First-principles data

- Li2SnS3 (C2/c, no. 15), electrons: HSE06 with spin–orbit coupling Seebeck coefficient at 300 K and a carrier concentration of 1e+18 cm⁻³ -509 μV K⁻¹, Seebeck coefficient at 300 K and a carrier concentration of 1e+19 cm⁻³ -314 μV K⁻¹, Seebeck coefficient at 300 K and a carrier concentration of 1e+20 cm⁻³ -147 μV K⁻¹, Seebeck coefficient at 300 K and a carrier concentration of 1e+21 cm⁻³ -59 μV K⁻¹
- Ba2ScGaO5 (Imma, no. 74), electrons: r2SCAN with spin–orbit coupling Seebeck coefficient at 300 K and a carrier concentration of 1e+18 cm⁻³ -432 μV K⁻¹, Seebeck coefficient at 300 K and a carrier concentration of 1e+19 cm⁻³ -239 μV K⁻¹, Seebeck coefficient at 300 K and a carrier concentration of 1e+20 cm⁻³ -85 μV K⁻¹, Seebeck coefficient at 300 K and a carrier concentration of 1e+21 cm⁻³ -22 μV K⁻¹
- Ba4Sn3O10 (I4/mmm, no. 139), electrons: HSE06 with spin–orbit coupling Seebeck coefficient at 300 K and a carrier concentration of 1e+18 cm⁻³ -365 μV K⁻¹, Seebeck coefficient at 300 K and a carrier concentration of 1e+19 cm⁻³ -180 μV K⁻¹, Seebeck coefficient at 300 K and a carrier concentration of 1e+20 cm⁻³ -52 μV K⁻¹
- TaTc (Pm-3m, no. 221), electrons: r2SCAN with spin–orbit coupling (remark: The undoped crystal's own electrons and holes change the coefficient by 10 μV/K or more up to 10²¹ per cm³ at 300 K, up to 10²¹ at 600 K and up to 10²¹ at 900 K, and the second set's often at heavier doping and lower temperature too. Those values, of which some even have their sign reversed, hang on the overlap, and on giving electrons and holes the same relaxation time. HSE06 gives these bands no gap) Seebeck coefficient at 300 K and a carrier concentration of 1e+18 cm⁻³ 3 μV K⁻¹, Seebeck coefficient at 300 K and a carrier concentration of 1e+19 cm⁻³ 3 μV K⁻¹, Seebeck coefficient at 300 K and a carrier concentration of 1e+20 cm⁻³ 3 μV K⁻¹, Seebeck coefficient at 300 K and a carrier concentration of 1e+21 cm⁻³ 2 μV K⁻¹
- B2 RhGa, holes: r2SCAN with spin–orbit coupling (remark: The undoped crystal's own electrons and holes change the coefficient by 10 μV/K or more up to 10²¹ per cm³ at 300 K, up to 10²¹ at 600 K and up to 10²¹ at 900 K, and the second set's often at heavier doping and lower temperature too. Those values, of which some even have their sign reversed, hang on the overlap, and on giving electrons and holes the same relaxation time. HSE06 gives these bands no gap) Seebeck coefficient at 300 K and a carrier concentration of 1e+18 cm⁻³ -4 μV K⁻¹, Seebeck coefficient at 300 K and a carrier concentration of 1e+19 cm⁻³ -4 μV K⁻¹, Seebeck coefficient at 300 K and a carrier concentration of 1e+20 cm⁻³ -4 μV K⁻¹, Seebeck coefficient at 300 K and a carrier concentration of 1e+21 cm⁻³ -4 μV K⁻¹
- PtSeS (P3m1, no. 156), holes: r2SCAN with spin–orbit coupling (remark: The undoped crystal's own electrons and holes change the coefficient by 10 μV/K or more up to 10¹⁸ per cm³ at 300 K, up to 10¹⁹ at 600 K and up to 10²⁰ at 900 K, and the second set's often at heavier doping and lower temperature too. Those values, of which some even have their sign reversed, hang on the gap, and on giving electrons and holes the same relaxation time. r2SCAN usually makes a gap too narrow. HSE06 gives these bands a gap of 0.58 eV) Seebeck coefficient at 300 K and a carrier concentration of 1e+18 cm⁻³ 451 μV K⁻¹, Seebeck coefficient at 300 K and a carrier concentration of 1e+19 cm⁻³ 316 μV K⁻¹, Seebeck coefficient at 300 K and a carrier concentration of 1e+20 cm⁻³ 150 μV K⁻¹, Seebeck coefficient at 300 K and a carrier concentration of 1e+21 cm⁻³ 43 μV K⁻¹
- AgCu3In4Te8 (P1, no. 1), electrons: HSE06 with spin–orbit coupling Seebeck coefficient at 300 K and a carrier concentration of 1e+18 cm⁻³ -178 μV K⁻¹, Seebeck coefficient at 300 K and a carrier concentration of 1e+19 cm⁻³ -58 μV K⁻¹, Seebeck coefficient at 300 K and a carrier concentration of 1e+20 cm⁻³ -49 μV K⁻¹
- RbSrPO4 (Pnma, no. 62), electrons: HSE06 with spin–orbit coupling Seebeck coefficient at 300 K and a carrier concentration of 1e+18 cm⁻³ -388 μV K⁻¹, Seebeck coefficient at 300 K and a carrier concentration of 1e+19 cm⁻³ -198 μV K⁻¹, Seebeck coefficient at 300 K and a carrier concentration of 1e+20 cm⁻³ -61 μV K⁻¹
- SbN2F5 (Immm), holes: r2SCAN with spin–orbit coupling (remark: The holes are so heavy that they may hop rather than move in bands, which the calculation assumes) Seebeck coefficient at 300 K and a carrier concentration of 1e+18 cm⁻³ 818 μV K⁻¹, Seebeck coefficient at 300 K and a carrier concentration of 1e+19 cm⁻³ 619 μV K⁻¹, Seebeck coefficient at 300 K and a carrier concentration of 1e+20 cm⁻³ 421 μV K⁻¹, Seebeck coefficient at 300 K and a carrier concentration of 1e+21 cm⁻³ 222 μV K⁻¹
- La2BiO5 (P21/c), electrons: HSE06 with spin–orbit coupling Seebeck coefficient at 300 K and a carrier concentration of 1e+18 cm⁻³ -37 μV K⁻¹, Seebeck coefficient at 300 K and a carrier concentration of 1e+19 cm⁻³ -204 μV K⁻¹, Seebeck coefficient at 300 K and a carrier concentration of 1e+20 cm⁻³ -165 μV K⁻¹, Seebeck coefficient at 300 K and a carrier concentration of 1e+21 cm⁻³ -32 μV K⁻¹
- Sr2(CN2)Cl2 (C2/m, no. 12), electrons: r2SCAN with spin–orbit coupling Seebeck coefficient at 300 K and a carrier concentration of 1e+18 cm⁻³ -404 μV K⁻¹, Seebeck coefficient at 300 K and a carrier concentration of 1e+19 cm⁻³ -214 μV K⁻¹, Seebeck coefficient at 300 K and a carrier concentration of 1e+20 cm⁻³ -69 μV K⁻¹, Seebeck coefficient at 300 K and a carrier concentration of 1e+21 cm⁻³ -63 μV K⁻¹
- BaTe3O8 (C2/c, no. 15), electrons: HSE06 with spin–orbit coupling Seebeck coefficient at 300 K and a carrier concentration of 1e+18 cm⁻³ -501 μV K⁻¹, Seebeck coefficient at 300 K and a carrier concentration of 1e+19 cm⁻³ -314 μV K⁻¹, Seebeck coefficient at 300 K and a carrier concentration of 1e+20 cm⁻³ -177 μV K⁻¹, Seebeck coefficient at 300 K and a carrier concentration of 1e+21 cm⁻³ -54 μV K⁻¹
- HfPdSi (Pnma, no. 62), electrons: HSE06 with spin–orbit coupling Seebeck coefficient at 300 K and a carrier concentration of 1e+18 cm⁻³ 2 μV K⁻¹, Seebeck coefficient at 300 K and a carrier concentration of 1e+19 cm⁻³ 1 μV K⁻¹, Seebeck coefficient at 300 K and a carrier concentration of 1e+20 cm⁻³ -16 μV K⁻¹, Seebeck coefficient at 300 K and a carrier concentration of 1e+21 cm⁻³ -19 μV K⁻¹
- Cu2ZnSiSe2S2 (C2, no. 5), holes: HSE06 with spin–orbit coupling Seebeck coefficient at 300 K and a carrier concentration of 1e+18 cm⁻³ 530 μV K⁻¹, Seebeck coefficient at 300 K and a carrier concentration of 1e+19 cm⁻³ 337 μV K⁻¹, Seebeck coefficient at 300 K and a carrier concentration of 1e+20 cm⁻³ 169 μV K⁻¹, Seebeck coefficient at 300 K and a carrier concentration of 1e+21 cm⁻³ 80 μV K⁻¹
- ordered In0.75Al0.25As (P-43m, no. 215), electrons: r2SCAN with spin–orbit coupling (remark: The undoped crystal's own electrons and holes change the coefficient by 10 μV/K or more up to 10¹⁸ per cm³ at 900 K, and the second set's often at heavier doping and lower temperature too. Those values hang on the gap, and on giving electrons and holes the same relaxation time. r2SCAN usually makes a gap too narrow. HSE06 gives these bands a gap of 0.93 eV) Seebeck coefficient at 300 K and a carrier concentration of 1e+18 cm⁻³ -142 μV K⁻¹, Seebeck coefficient at 300 K and a carrier concentration of 1e+19 cm⁻³ -44 μV K⁻¹
- Ca3Ga2As4 (Pnnm, no. 58), electrons: HSE06 with spin–orbit coupling Seebeck coefficient at 300 K and a carrier concentration of 1e+18 cm⁻³ -260 μV K⁻¹, Seebeck coefficient at 300 K and a carrier concentration of 1e+19 cm⁻³ -145 μV K⁻¹, Seebeck coefficient at 300 K and a carrier concentration of 1e+20 cm⁻³ -111 μV K⁻¹, Seebeck coefficient at 300 K and a carrier concentration of 1e+21 cm⁻³ -16 μV K⁻¹
- BiSbTe2S (R3m, no. 160), holes: HSE06 with spin–orbit coupling Seebeck coefficient at 300 K and a carrier concentration of 1e+19 cm⁻³ 107 μV K⁻¹, Seebeck coefficient at 300 K and a carrier concentration of 1e+20 cm⁻³ 102 μV K⁻¹, Seebeck coefficient at 300 K and a carrier concentration of 1e+21 cm⁻³ 40 μV K⁻¹
- Cu4SiP8 (I41/a, no. 88), holes: r2SCAN with spin–orbit coupling (remark: The undoped crystal's own electrons and holes change the coefficient by 10 μV/K or more up to 10¹⁸ per cm³ at 900 K, and the second set's often at heavier doping and lower temperature too. Those values hang on the gap, and on giving electrons and holes the same relaxation time. r2SCAN usually makes a gap too narrow. HSE06 gives these bands a gap of 1.91 eV) Seebeck coefficient at 300 K and a carrier concentration of 1e+18 cm⁻³ 644 μV K⁻¹, Seebeck coefficient at 300 K and a carrier concentration of 1e+19 cm⁻³ 446 μV K⁻¹, Seebeck coefficient at 300 K and a carrier concentration of 1e+20 cm⁻³ 250 μV K⁻¹, Seebeck coefficient at 300 K and a carrier concentration of 1e+21 cm⁻³ 77 μV K⁻¹
- ordered BeSn0.5Ge0.5As2 (I-4, no. 82), holes: HSE06 with spin–orbit coupling Seebeck coefficient at 300 K and a carrier concentration of 1e+18 cm⁻³ 373 μV K⁻¹, Seebeck coefficient at 300 K and a carrier concentration of 1e+19 cm⁻³ 208 μV K⁻¹, Seebeck coefficient at 300 K and a carrier concentration of 1e+20 cm⁻³ 92 μV K⁻¹, Seebeck coefficient at 300 K and a carrier concentration of 1e+21 cm⁻³ 32 μV K⁻¹
- Ca2P2O7·2H2O (P-1, no. 2), holes: r2SCAN with spin–orbit coupling (remark: The holes are so heavy that they may hop rather than move in bands, which the calculation assumes) Seebeck coefficient at 300 K and a carrier concentration of 1e+18 cm⁻³ 753 μV K⁻¹, Seebeck coefficient at 300 K and a carrier concentration of 1e+19 cm⁻³ 554 μV K⁻¹, Seebeck coefficient at 300 K and a carrier concentration of 1e+20 cm⁻³ 356 μV K⁻¹, Seebeck coefficient at 300 K and a carrier concentration of 1e+21 cm⁻³ 157 μV K⁻¹
- cubic HgF2, holes: r2SCAN with spin–orbit coupling (remark: The undoped crystal's own electrons and holes change the coefficient by 10 μV/K or more up to 10¹⁸ per cm³ at 900 K, and the second set's often at heavier doping and lower temperature too. Those values hang on the gap, and on giving electrons and holes the same relaxation time. r2SCAN usually makes a gap too narrow. HSE06 gives these bands a gap of 2.48 eV) Seebeck coefficient at 300 K and a carrier concentration of 1e+18 cm⁻³ 606 μV K⁻¹, Seebeck coefficient at 300 K and a carrier concentration of 1e+19 cm⁻³ 409 μV K⁻¹, Seebeck coefficient at 300 K and a carrier concentration of 1e+20 cm⁻³ 221 μV K⁻¹, Seebeck coefficient at 300 K and a carrier concentration of 1e+21 cm⁻³ 111 μV K⁻¹
- Bi3AsS6 (Cmc21, no. 36), electrons: r2SCAN with spin–orbit coupling (remark: The undoped crystal's own electrons and holes change the coefficient by 10 μV/K or more up to 10¹⁸ per cm³ at 900 K, and the second set's often at heavier doping and lower temperature too. Those values hang on the gap, and on giving electrons and holes the same relaxation time. r2SCAN usually makes a gap too narrow. HSE06 gives these bands a gap of 1.38 eV) Seebeck coefficient at 300 K and a carrier concentration of 1e+18 cm⁻³ -637 μV K⁻¹, Seebeck coefficient at 300 K and a carrier concentration of 1e+19 cm⁻³ -438 μV K⁻¹, Seebeck coefficient at 300 K and a carrier concentration of 1e+20 cm⁻³ -241 μV K⁻¹, Seebeck coefficient at 300 K and a carrier concentration of 1e+21 cm⁻³ -50 μV K⁻¹
- SrSc2S4 (Pnma, no. 62), electrons: r2SCAN with spin–orbit coupling Seebeck coefficient at 300 K and a carrier concentration of 1e+18 cm⁻³ -461 μV K⁻¹, Seebeck coefficient at 300 K and a carrier concentration of 1e+19 cm⁻³ -267 μV K⁻¹, Seebeck coefficient at 300 K and a carrier concentration of 1e+20 cm⁻³ -102 μV K⁻¹, Seebeck coefficient at 300 K and a carrier concentration of 1e+21 cm⁻³ -34 μV K⁻¹
- ScOF (P21/c, no. 14), holes: HSE06 with spin–orbit coupling Seebeck coefficient at 300 K and a carrier concentration of 1e+18 cm⁻³ 754 μV K⁻¹, Seebeck coefficient at 300 K and a carrier concentration of 1e+19 cm⁻³ 555 μV K⁻¹, Seebeck coefficient at 300 K and a carrier concentration of 1e+20 cm⁻³ 358 μV K⁻¹, Seebeck coefficient at 300 K and a carrier concentration of 1e+21 cm⁻³ 166 μV K⁻¹
- Y2ZnSe4 spinel, electrons: r2SCAN with spin–orbit coupling (remark: The undoped crystal's own electrons and holes change the coefficient by 10 μV/K or more up to 10¹⁸ per cm³ at 600 K and up to 10¹⁹ at 900 K, and the second set's often at heavier doping and lower temperature too. Those values hang on the gap, and on giving electrons and holes the same relaxation time. r2SCAN usually makes a gap too narrow. HSE06 gives these bands a gap of 0.91 eV) Seebeck coefficient at 300 K and a carrier concentration of 1e+18 cm⁻³ -292 μV K⁻¹, Seebeck coefficient at 300 K and a carrier concentration of 1e+19 cm⁻³ -122 μV K⁻¹, Seebeck coefficient at 300 K and a carrier concentration of 1e+20 cm⁻³ -35 μV K⁻¹
- RbAuF4 (I4/mcm, no. 140), holes: r2SCAN with spin–orbit coupling (remark: The holes are so heavy that they may hop rather than move in bands, which the calculation assumes) Seebeck coefficient at 300 K and a carrier concentration of 1e+18 cm⁻³ 814 μV K⁻¹, Seebeck coefficient at 300 K and a carrier concentration of 1e+19 cm⁻³ 615 μV K⁻¹, Seebeck coefficient at 300 K and a carrier concentration of 1e+20 cm⁻³ 417 μV K⁻¹, Seebeck coefficient at 300 K and a carrier concentration of 1e+21 cm⁻³ 218 μV K⁻¹
- SrBi2Ta2O9 (Aea2), holes: r2SCAN with spin–orbit coupling Seebeck coefficient at 300 K and a carrier concentration of 1e+18 cm⁻³ 748 μV K⁻¹, Seebeck coefficient at 300 K and a carrier concentration of 1e+19 cm⁻³ 550 μV K⁻¹, Seebeck coefficient at 300 K and a carrier concentration of 1e+20 cm⁻³ 353 μV K⁻¹, Seebeck coefficient at 300 K and a carrier concentration of 1e+21 cm⁻³ 161 μV K⁻¹
- beta-ZrSi, holes: r2SCAN with spin–orbit coupling (remark: The undoped crystal's own electrons and holes change the coefficient by 10 μV/K or more up to 10²¹ per cm³ at 300 K, up to 10²¹ at 600 K and up to 10²¹ at 900 K, and the second set's often at heavier doping and lower temperature too. Those values, of which some even have their sign reversed, hang on the overlap, and on giving electrons and holes the same relaxation time. HSE06 gives these bands no gap) Seebeck coefficient at 300 K and a carrier concentration of 1e+18 cm⁻³ -12 μV K⁻¹, Seebeck coefficient at 300 K and a carrier concentration of 1e+19 cm⁻³ -12 μV K⁻¹, Seebeck coefficient at 300 K and a carrier concentration of 1e+20 cm⁻³ -12 μV K⁻¹, Seebeck coefficient at 300 K and a carrier concentration of 1e+21 cm⁻³ -13 μV K⁻¹
- okayamalite (Ca2SiB2O7), holes: HSE06 with spin–orbit coupling (remark: The holes are so heavy that they may hop rather than move in bands, which the calculation assumes) Seebeck coefficient at 300 K and a carrier concentration of 1e+18 cm⁻³ 807 μV K⁻¹, Seebeck coefficient at 300 K and a carrier concentration of 1e+19 cm⁻³ 609 μV K⁻¹, Seebeck coefficient at 300 K and a carrier concentration of 1e+20 cm⁻³ 411 μV K⁻¹, Seebeck coefficient at 300 K and a carrier concentration of 1e+21 cm⁻³ 213 μV K⁻¹
- tr6-CaSi2, electrons: HSE06 with spin–orbit coupling Seebeck coefficient at 300 K and a carrier concentration of 1e+18 cm⁻³ -11 μV K⁻¹, Seebeck coefficient at 300 K and a carrier concentration of 1e+19 cm⁻³ -11 μV K⁻¹, Seebeck coefficient at 300 K and a carrier concentration of 1e+20 cm⁻³ -10 μV K⁻¹
- ordered ZnTe0.5Se0.5 (I-42d, no. 122), electrons: HSE06 with spin–orbit coupling Seebeck coefficient at 300 K and a carrier concentration of 1e+18 cm⁻³ -233 μV K⁻¹, Seebeck coefficient at 300 K and a carrier concentration of 1e+19 cm⁻³ -81 μV K⁻¹, Seebeck coefficient at 300 K and a carrier concentration of 1e+20 cm⁻³ -22 μV K⁻¹
- SrH4P2O6 (P-1, no. 2), electrons: r2SCAN with spin–orbit coupling Seebeck coefficient at 300 K and a carrier concentration of 1e+18 cm⁻³ -694 μV K⁻¹, Seebeck coefficient at 300 K and a carrier concentration of 1e+19 cm⁻³ -496 μV K⁻¹, Seebeck coefficient at 300 K and a carrier concentration of 1e+20 cm⁻³ -300 μV K⁻¹, Seebeck coefficient at 300 K and a carrier concentration of 1e+21 cm⁻³ -125 μV K⁻¹